Calculated properties

- MgCoMnO4 (P2/m): r²SCAN+U modulus of rigidity 80.5 GPa, Young's modulus (Y) 203 GPa, negative ratio of transverse to axial strain 0.26, mass density 4.58 g/cm^3, bulk modulus (K) 138 GPa, universal anisotropy factor AU 0.40
- Ba2HfTiO6 (P4mm): r2SCAN Fröhlich α (electrons) 2.44, binding energy of the electron polaron 183 meV, polaronic electron mass 1.4 m₀, hole Fröhlich coupling constant 3.52, binding energy E_pol of a hole polaron 266 meV, mean energy of the longitudinal polar phonons 73 meV
- Fe4Co8GaSi3 (R-3m): r2SCAN ρλ along the worst axis 18.5 ×10⁻¹⁶ Ω m², spin polarization of the current 100 %
- CdZn3Te4 (P-43m): PBEsol minimum optical phonon frequency ω_min at the Γ point (imaginary modes negative) 43.22 1/cm
- GaIn5As3Sb3 (Pmm2), +2.4% axial strain in the [100] direction: r2SCAN average volume per atom 31.0 Å³/atom
- Y2ScAuN (P4/mmm): r2SCAN average QTAIM atomic volume of Y 15.7 Å3, average QTAIM atomic volume of Sc 12.3 Å3, average QTAIM atomic volume of Au 40.7 Å3, average QTAIM atomic volume of N 14.9 Å3
- Co(0001) [P6_3/mmc] on a TlInS2(0001) [P6_3/mmc] substrate: r²SCAN+rVV10 smallest cross-interface atomic separation 2.61 Å, interface dipole potential step ΔV 1.28 eV
- Ca3ZnON2 (P4/mmm): r2SCAN Fröhlich α (electrons) 2.21, binding energy of the electron polaron 132 meV, polaronic electron mass 1.8 m₀, hole Fröhlich coupling constant 1.93, binding energy E_pol of a hole polaron 115 meV, hole-polaron mass m_pol 1.4 m₀
- MgGeN2(120) [Pna2_1]/KCuO2(010) [Cmcm] interface, lattice match 2: r²SCAN+rVV10 with HSE06 band edges valence band lineup (MgGeN2 measured from KCuO2) -0.167 eV, conduction band lineup (MgGeN2 measured from KCuO2) 1.06 eV
- Ho6Mn23 (Fm-3m): r2SCAN (remark: 4f moments left out) net magnetization 1.20 μB per atom; vs observed: saturation moment per atom = 1.91 μB
- CsTi4S8 (R-3m): r2SCAN (remark: the magnetic order is undecided) maximum magnetic moment on an individual atom 0.13 μ_B, magnetization 0.02 T, absolute spin polarisation at the Fermi level 13 %
- Y2(CO3)2(C2O4)·2H2O (Cmcm): r²SCAN+rVV10 EFG tensor eigenvalue Vzz for Y 2.85 ×10²¹ V/m², Y-site field-gradient asymmetry parameter 0.32, EFG tensor eigenvalue Vzz for H 3.55 ×10²¹ V/m², H-site field-gradient asymmetry parameter 0.14, modulus of the hydrogen nuclear quadrupole coupling e²Qq/h 0.245 MHz, maximum hydrogen nuclear quadrupole resonance (NQR) frequency 0.192 MHz
- Cs2K4Cu2O5 (C2/m): r2SCAN distance to the convex hull 22 meV per atom, E_coh per atom 3.24 eV per atom, mass density 3.91 g/cm^3
- AgGaSnTe4 (I-4): r²SCAN + spin-orbit coupling (remark: The undoped crystal's own electrons and holes change the coefficient by 10 μV/K or more up to 10¹⁹ per cm³ at 900 K, and the second set's often at heavier doping and lower temperature too. Those values hang on the gap, and on giving electrons and holes the same relaxation time. r2SCAN usually makes a gap too narrow. HSE06 gives these bands a gap of 0.96 eV) intrinsic σ/τ at 300 K 7.8e-06 ×10¹⁸ per Ω m s, intrinsic σ/τ at 600 K 0.0071 ×10¹⁸ per Ω m s, intrinsic σ/τ at 900 K 0.10 ×10¹⁸ per Ω m s
- YNi2Al (P6_3/mmc): rev-vdW-DF2 E_form -0.61 eV per atom
- Ba4Sb2O (I4mm): r²SCAN+rVV10 and r²SCAN (remark: signs depend on the cell's orientation) piezoelectric stress constant (e15) 0.14 C/m², piezoelectric stress constant (e31) -0.07 C/m², piezoelectric stress constant (e33) 0.74 C/m²
- Mg2Rh4GaSi (P4/mmm): r2SCAN EFG tensor eigenvalue Vzz for Rh -0.80 ×10²¹ V/m², Rh-site field-gradient asymmetry parameter 0.65, EFG tensor eigenvalue Vzz for Ga 0.03 ×10²¹ V/m², EFG tensor eigenvalue Vzz for Si 0.00 ×10²¹ V/m²
- Pd5Si (Cmcm), neutral O at an interstitial site (O_i), palladium-rich, 36 atoms/cell: PBEsol formation energy 0.88 eV
- MgHfNi2Bi2 (I-42d): r2SCAN Hf 5d orbital occupancy per atom 3.1, Hf 5d-band center vs. VBM (occupied states) -2.95 eV, Ni 3d orbital occupancy per atom 9.0, Ni 3d-band center vs. VBM (occupied states) -2.49 eV, Bi 6s orbital occupancy per atom 1.7, Bi 6s-band center vs. VBM (occupied states) -12.11 eV
- SrCaMnS3 (Cmcm): r2SCAN electron DOS effective mass 0.70 m₀, effective DOS Nc (T = 300 K) 1.5e+19 cm^-3, energy offset of the next same-spin conduction band 0.34 eV, hole effective mass mh* 3.6 m₀, valence-band density-of-states effective mass 5.8 m₀, Nv at 300 K 3.5e+20 cm^-3
- HfTaTi2N4 (I4/mmm): PBEsol minimum optical phonon frequency ω_min at the Γ point (imaginary modes negative) 137.5 1/cm, basal-plane resistivity due to electron-phonon scattering at 300 K 23.83 micro-ohm cm, phonon resistivity ρph parallel to c at T = 300 K 23.25 micro-ohm cm, λ 1.159, electron mean free path λ (300 K) 2.502 nm
- AlSiP3 (Pnma), Se on the P site (Se_P), 4c (0.11, 0.25, 0.09): HSE06 transition level ε(0/+) measured from the VBM 0.86 eV, transition level ε(0/+) measured down from the CBM 0.01 eV
- TiMo (Cmmm): r2SCAN mass density 7.55 g/cm^3, energy above the convex hull of competing phases 55 meV per atom, E_coh per atom 5.22 eV per atom, total density of states (TDOS) at EF 1.09 per eV per atom
- Ru2VO4F2 (Pnnm): r²SCAN+U net magnetization 0.00 μB per atom
- ErAuAl (Pnma): r2SCAN Er 5d orbital occupancy per atom 2.1, EF-referenced center of mass of the occupied Er 5d partial DOS -2.62 eV, Au 5d orbital occupancy per atom 9.5, EF-referenced center of mass of the occupied Au 5d partial DOS -5.55 eV, Al 3p orbital occupancy per atom 2.5, EF-referenced center of mass of the occupied Al 3p partial DOS -2.83 eV
- YMoN3 (Cmcm), 300 K: r2SCAN 50% quantile of the κL-weighted phonon frequency distribution for a 100 nm grain size 117 1/cm, 90% quantile of the κL-weighted phonon frequency distribution for a 100 nm grain size 332 1/cm
- BaNbV2O8 (P-3m1): r²SCAN+U O 2p orbital occupancy per atom 4.8, EF-referenced center of mass of the occupied O 2p partial DOS -5.18 eV
- VPt4 (I4/m): r2SCAN DOS at the Fermi level 1.11 per eV per atom
- Ba2AgZn (Amm2): r2SCAN Ba 5d PDOS at EF (states/eV/Ba atom) 1.11, Ag 4d PDOS at EF (states/eV/Ag atom) 0.026, Zn 3d PDOS at EF (states/eV/Zn atom) 0.005
- Ho2CrO5 (C2/c): r²SCAN+U (remark: 4f moments left out) net magnetization 0.25 μB per atom
- Mg6Rh5Cu (Immm): r2SCAN C11 206 GPa, C12 94.3 GPa, C13 59.2 GPa, C22 166 GPa, C23 92.1 GPa, C33 207 GPa
- chalcopyrite cadmium tin phosphide (I-42d), P vacancy defect (Vac_P): r²SCAN+rVV10 with HSE06 band edges number of unpaired electrons in the +1 charge state 0.00, number of unpaired electrons in the 0 charge state 1, number of unpaired electrons in the -1 charge state 0.00